First-principles data

rhombohedral Cd$_{5}$Te$_{4}$S [#160] | HSE06+D3 | energy of formation: -0.49 eV per atom
SrCu3 [P63/mmc] | DFT-r2SCAN | resistivity times mean free path along worst axis: 34.7 ×10⁻¹⁶ Ω m²
BaH2I [Fmmm] | r2SCAN+SOC | r2SCAN gap with the coupling: 3.35 eV
Zr$_{5}$Si$_{3}$/Ge(110) metal-semiconductor junction | r2SCAN with HSE06 band edges | electron barrier: 0.49 eV | hole barrier: 0.16 eV
tetragonal Ag$_{2}$MgSnS$_{4}$ [#111], V$_{Sn}$ defect | DFT-HSE06 (remark: further charges may be stable) | transition level above valence band (+2/0): 0.96 eV | transition level below conduction band (+2/0): 0.64 eV
trigonal NaCaScCl$_{6}$ [#163] | r2SCAN+rVV10 | gap slope with pressure: -42.0 meV/GPa | calculated gap slope with log volume: 1.03 eV | calculated least direct gap slope with log volume: 0.30 eV | hydrostatic bulk modulus: 24.4 GPa
cubic Fe$_{5}$Al$_{8}$ [#217] | WC (remark: doubtful: it includes the strain energy of another functional's geometry) | energy of formation: -0.29 eV per atom
tetragonal Ba$_{2}$Pt$_{3}$AuBi$_{4}$ [#115] | r2SCAN+rVV10 | density: 11.8 g/cm³
hexagonal ZnWN$_{2}$ [#186], evaluated at temperature T = 600 K | DFT-r2SCAN | lattice thermal conductivity: 11 W/(m K) | isotopically pure lattice thermal conductivity: 11 W/(m K) | lattice thermal conductivity in 100 nm grains: 8.7 W/(m K) | lattice thermal diffusivity: 3.2 mm²/s | isochoric heat capacity: 3.58 MJ/(m³ K) | heat capacity weighted anharmonic linewidth percent of frequency: 2.7
orthorhombic Hf$_{2}$CuZn$_{3}$ [#25] | DFT-r2SCAN | interband ε2 (3 eV): 9.9 | interband ε2 (5 eV): 11
monoclinic Ra$_{2}$CmF$_{8}$ [#12] | DFT-r2SCAN | net moment: 6 μB per formula unit | magnetisation: 0.38 T
orthorhombic YSnGe [#63] | DFT-r2SCAN | resistivity times mean free path along worst axis: 31.6 ×10⁻¹⁶ Ω m²
VNiIr2 [R-3m], 193Ir Mössbauer spectrum | DFT-r2SCAN | isomer shift against Ir metal (Ir): 1.01 mm/s
cubic K$_{3}$BiSe$_{3}$ [#198] | r2SCAN+rVV10 | electrons per atom (filled shells, K 3p): 6.0 | band centre from the valence band top (filled shells, K 3p): -12.95 eV | electrons per atom (filled shells, Bi 6s): 1.8 | band centre from the valence band top (filled shells, Bi 6s): -9.98 eV | electrons per atom (filled shells, Bi 6p): 2.6 | electrons per atom (filled shells, Se 4p): 5.0
Sc3MgO [Cm] | DFT-r2SCAN | plasma frequency: 1.35 eV | rms Fermi velocity: 1.64 ×10⁵ m/s | resistivity times mean free path: 48.7 ×10⁻¹⁶ Ω m² | lowest plasma frequency: 1.29 eV | highest plasma frequency: 1.45 eV | resistivity times mean free path along best axis: 42.9 ×10⁻¹⁶ Ω m²
tetragonal Hf$_{3}$NbC$_{2}$N$_{2}$ [#123] | DFT-HSE06 | volume: 11.7 Å³ per atom
La6Pd2In [Immm] | DFT-r2SCAN | states at the Fermi level: 0.85 per eV per atom
hexagonal RbMgCl$_{3}$ [#194] | r2SCAN and r2SCAN+rVV10 | electronic permittivity: 2.66 | ionic permittivity: 4.99 | refractive index: 1.63 | birefringence: 0.007 | reflectance below the gap: 0.057 | electronic polarisability: 10.7 Å³ per formula unit
rhombohedral AgCu$_{3}$Se$_{3}$ [#148] | DFT-r2SCAN | bulk modulus: 56 GPa
YAl2CNO [R-3m] | MACE-MPA-0+D3(BJ) (machine-learned potential) | shear modulus (Hill average): 108.8 GPa | Young's modulus (Hill average): 266.7 GPa | elastic constant C11: 313.9 GPa | elastic constant C12: 111.4 GPa | elastic constant C13: 80.06 GPa | elastic constant C33: 290.6 GPa
Pt4S7Te [R3m] | M11-L | mean electron mass: 0.37 electron masses
Bi$_{2}$O$_{3}$(010) [P2$_{1}$/c] covered by BaWO$_{4}$(101) [I4$_{1}$/a] | r2SCAN+rVV10 | work of separation: 0.759 J/m² | shortest distance across: 2.59 Å | interface dipole: -0.526 eV
orthorhombic TaNbCr$_{4}$C$_{4}$N$_{2}$ [#44] | RPA@r2SCAN | energy of formation: -0.31 eV per atom
monoclinic Cu$_{3}$Au$_{8}$Al$_{2}$ [#12] | DFT-r2SCAN | unscreened plasma energy of free electrons: 4.74 eV | least unscreened plasma energy over polarisations: 4.36 eV | plasmonic quality −ε1/ε2 at 633 nm: 0.74 | sunlight absorbed by an opaque piece: 30 % | daylight through a 10 nm film: 29 % | width of hyperbolic range: 0.00 eV
rhombohedral Ag$_{3}$ScCl$_{6}$ [#148] | r2SCAN shifted to the HSE06 gap | refractive index at 589 nm (across c): 1.99 | refractive index at 589 nm (along c): 1.97
amorphous Sn68Zn14Hf12Ge6 oxide | r2SCAN+rVV10 (remark: a learned potential made the glass) | mean Born charge (Ge): 3.66 e | mean Born charge (Hf): 4.86 e | mean Born charge (O): -2.11 e | mean Born charge (Sn): 4.12 e | mean Born charge (Zn): 2.25 e
bilayer with ZrSe$_{2}$ on top of Mo$_{0.5}$W$_{0.5}$Se$_{2}$ | r2SCAN+rVV10 | binding energy: 15.8 meV/Å² | spacing: 3.45 Å | interface dipole: 0.0961 eV
GaN(11$\bar{2}$0) [P6$_{3}$mc] covered by TmAu(110) [Pm$\bar{3}$m] | r2SCAN+rVV10 | shortest distance across: 2.10 Å | interface dipole: -1.18 eV
trigonal W$_{3}$MoSe$_{2}$S$_{6}$ [#156] | r2SCAN and r2SCAN+rVV10 | electronic permittivity: 11.3 | ionic permittivity: 0.07 | refractive index: 3.36 | birefringence: 1.344 | reflectance below the gap: 0.293 | electronic polarisability: 41.5 Å³ per formula unit
rock-salt NdSe [Fm-3m] | r2SCAN+rVV10 | electrons per atom (filled shells, Nd 5d): 2.3 | electrons per atom (filled shells, Se 4p): 4.5 | band centre from the Fermi level (filled shells, Se 4p): -4.84 eV
tetragonal Pd$_{6}$GeSb [#123] | DFT-r2SCAN | states at the Fermi level: 0.39 per eV per atom
orthorhombic BaMgF$_{4}$ [#36] | DFT-PBEsol | lowest optical phonon at the zone centre (negative if imaginary): 49.20 cm⁻¹ | mean electronic relative permittivity: 2.343 | long-wavelength refractive index (mean over directions): 1.531 [measured: refractive index = 1.4652 (single crystal, at 644.025 nm, middle principal value, 295 K)]